Computed values

- Mg2FeSnO6 (space group R3): r2SCAN+U (remark: the magnetic order is undecided) net magnetic moment per formula unit 4.0 μB
- Ba4Ni3O9 (space group P-6m2): r2SCAN+U net moment per formula unit 0.00 μB
- Rb7Na4AgCe4F24 (space group P1): r2SCAN+U (remark: the magnetic order is undecided) magnetic moment per formula unit 4.0 μB
- SrLaNi3As3O (space group P4/nmm): DFT (PBEsol) total magnetic moment per formula unit 0.00 μB
- Ge13Se3 (space group Pmma): HSE06 hybrid DFT magnetic moment 0.00 μB/formula unit
- NaLaSe4 (space group P4/nbm): r2SCAN+rVV10 magnetic moment per formula unit 0.00 μB
- K2GeAs2 (space group Ibam): r2SCAN+rVV10 total spin moment per formula unit 0.00 μB
- BaCrS2 (space group P4/nmm): r2SCAN meta-GGA (remark: the magnetic order is undecided) total spin moment 0.00 μB/formula unit
- YCoAsO (space group P4/nmm): r2SCAN meta-GGA (remark: the magnetic order is undecided) total magnetic moment per formula unit 0.55 μB
- TaNb3N4 (space group P-6m2): r2SCAN meta-GGA magnetic moment 0.00 μB/formula unit
- SrNi2P4 (space group I4/mmm): r2SCAN meta-GGA magnetic moment 0.00 μB/formula unit
- hexagonal Laves phase TaFe2: MS2 magnetic moment 2.69 μB per formula unit
- MnP2 (space group C2/m): r2SCAN meta-GGA net moment 0.00 μB per formula unit
- Nd3TaO4Cl6 (space group P63/m): r2SCAN+rVV10 (remark: 4f moments left out) net moment 0.00 μB/formula unit
- Ta4RuFe3 (space group P4/mmm): r2SCAN meta-GGA total spin moment per formula unit 3.78 μB
- ZnAs2 (space group I4122): r2SCAN meta-GGA magnetic moment per formula unit 0.00 μB